DFT results

| formula | symmetry | theory | real dielectric function ε1(633 nm) | imaginary relative permittivity (2nk) at 633 nm |
|---|---|---|---|---|
| Ca1 Ge1 Zn1 | No. 62 | DFT (r2SCAN) | 14 | 21 |
| NbVWMo | F-43m | DFT (r2SCAN) | -0.89 | 27 |
| Au1 S1 Ta5 | No. 216 | DFT (r2SCAN) | 3.9 | 23 |
| double perovskite Ba2MnReO6 | - | r²SCAN+U | 4.5 | 0.53 |
| Co1 Pd2 Ti1 | No. 123 | DFT (r2SCAN) | 8.1 | 48 |
| Al1 Fe1 Ga1 Ni1 | No. 216 | DFT (r2SCAN) | -4.9 | 23 |
| Be2 Hf1 | No. 191 | DFT (r2SCAN) | -7.4 | 13 |
| Cr1 Nb2 | No. 139 | DFT (r2SCAN) | -0.34 | 32 |
| Al1 Mg1 Zn1 | No. 74 | DFT (r2SCAN) | -30 | 23 |
| As1 La1 N1 Zn1 | No. 186 | DFT (r2SCAN) | 0.33 | 2.9 |
| Al9 Au2 Ca3 | No. 71 | DFT (r2SCAN) | -0.39 | 28 |
| MgAgAu6 | P-6m2 | DFT (r2SCAN) | -17 | 6.4 |
| Au2 Hf1 Zr3 | No. 99 | DFT (r2SCAN) | 2.3 | 26 |
| Ca3 Cu2 Zn4 | No. 12 | DFT (r2SCAN) | -14 | 12 |
| Ba1 Pd1 S3 Y1 | No. 63 | DFT (r2SCAN) | 5.3 | 1.3 |
| Al3 Hf3 Pd2 Pt1 | No. 174 | DFT (r2SCAN) | 4.5 | 25 |
| Ta2WCo9 | P4/mmm | DFT (r2SCAN) | 15 | 48 |
| Ag1 Ga1 Pd4 | No. 65 | DFT (r2SCAN) | -9.0 | 16 |
| Mn1 Ni2 Rh1 | No. 119 | DFT (r2SCAN) | -8.1 | 34 |
| Ba1 Bi1 Ga1 | No. 186 | r²SCAN+rVV10 | 9.7 | 18 |
| Al9 Sc2 Ta1 | No. 123 | DFT (r2SCAN) | -3.2 | 19 |
| As1 Au1 Mg1 | No. 216 | DFT (r2SCAN) | 7.9 | 9.1 |
| Ag1 Al1 Au2 | No. 123 | DFT (r2SCAN) | -25 | 19 |
| Ba2 Pt3 Zn5 | No. 72 | DFT (r2SCAN) | -7.1 | 17 |